DFT results

| compound | symmetry | theory | computed excess of a free layer's least direct gap over its band gap [eV] | depth of a free layer's highest filled level below the vacuum's [eV] | step in the vacuum level across a free layer [eV] | computed excess of a free layer's band gap over the crystal's [eV] | net moment of a free layer [μB per nm²] |
|---|---|---|---|---|---|---|---|
| Si(BO3)Cl | P-3, no. 147 | vdW-DF-cx | 0.00 | 8.02 | 0.45 | 0.16 | 0 |
| BiI2Cl | C2/m | r2SCAN+D4 | 0.25 | 6.70 | 0.00 | 0.07 | 0 |